Computed values

- realgar (As4S4) (P21/c): r²SCAN+rVV10 cell volume V (Z = 4) 797.1 Å³
- Na₂ZnH₂Te (Pnma, No. 62): r²SCAN+rVV10 unit cell volume (Z = 4) 459.4 Å³
- AuAlCr₄S₈ (F-43m, No. 216): MACE-MPA-0 (machine-learned potential) unit cell volume 1035 Å³, number of atoms in the cell 56
- CsGdSe2 (R-3m): PET-OMat-S (machine-learned potential) unit cell volume (hexagonal axes) 406.3 Å³, number of atoms in the cell 12